Simulation summary

We ran DFT-r2SCAN on NaBiPd2F8 (I422) and found that its absolute value of the nuclear quadrupole coupling constant of bismuth is 74.3 MHz, its position of the highest-frequency peak in the bismuth NQR spectrum is 12.4 MHz, its electric field gradient Vzz at F is 12.7 ×10²¹ V/m² and its EFG asymmetry parameter η at the F site is 0.46. When BaSr2Zn2Si2 (R-3m) is calculated with r2SCAN+rVV10, the absolute value of the nuclear quadrupole coupling constant of strontium is 9.60 MHz, the position of the highest-frequency peak in the strontium NQR spectrum is 1.60 MHz, the electric field gradient Vzz at Zn is 9.78 ×10²¹ V/m², the EFG asymmetry parameter η at the Zn site is 0.00, the absolute value of the nuclear quadrupole coupling constant of zinc is 28.9 MHz and the position of the highest-frequency peak in the zinc NQR spectrum is 8.66 MHz.